{"formula": "MgAl2O4", "sg": "Cm", "xc": "DFT-r2SCAN", "volume of the unit cell [Å³]": 1054, "number of atoms in the cell": 112}